First-principles data

| Crystal | Space group | Functional | Monolayer WF [eV] | net magnetisation M of the isolated layer [μB per formula unit] | Monolayer thickness between outermost atomic centers [Å] | Stacking period per layer in the parent crystal [Å] | Shortest interatomic distance between layers [Å] |
|---|---|---|---|---|---|---|---|
| Cr2MnTe6 | C2/m | r2SCAN+rVV10 | 5.36 | 8.09 | 3.39 | 6.07 | 3.73 |